First-principles data

Q: What does r²SCAN+U give for LiTl2CrF6 (space group Fm-3m)?
A: The total magnetic moment per atom is 0.30 μB/atom.

Task: estimate the Boltzmann equation in r²SCAN result for K3Ge3N5 (space group P-1).
Answer: coherence fraction κC/(κP + κC) at 300 K from r2SCAN BTE calculations 8.93 %, κph anisotropy ratio (max/min, 300 K, r2SCAN-BTE) 1.28, lowest directional κL at 300 K (r2SCAN) 3.39 W/m·K, average frequency-normalised phonon linewidth at 300 K (Boltzmann transport, r2SCAN) 1.71 % and mean κ_lat at T = 300 K obtained by solving the phonon Boltzmann equation with r2SCAN force constants 3.93 W/m·K

Q: What does r²SCAN+rVV10 give for Na2GeMoN4 (space group I-4)?
A: The volume per atom is 14.0 Å³/atom.

Task: estimate the HSE06 result for the H interstitial (H_i) in amorphous ZrO2 (mean value for the sites sampled) (remark: this method failed its lab check; a learned potential made the glass; only 1 of 12 sites gave a value).
Answer: effective electron–electron correlation energy U (charge state 0) -0.89 eV